First-principles data

- K$_4$HClBr$_2$ (space group P2/m): r2SCAN-L conventional cell volume 250.5 Å³, number of atoms in the cell 8, volume per atom 31.31 Å³